First-principles data

Compound	Space group	System	Method	Change of the net moment by a vacancy [μB]
BiPtBa	P-6m2	neutral barium monovacancy (V(Ba))	DFT-r2SCAN	0.00
Sr2SnO4	Cmce	neutral O vacancy	DFT-r2SCAN	0.00
Hf2CaN2	R-3m	neutral nitrogen monovacancy (V(N))	DFT-r2SCAN	0.00
TlZnO5As	Pnnm	neutral zinc monovacancy (V(Zn))	DFT-r2SCAN	0.00